DFT results

With r2SCAN+rVV10, we obtain for the (201) surface plane of tetragonal Mg34SiTe36 (No. 115) (remark: may be polar) a surface formation energy of 0.60 J m-2.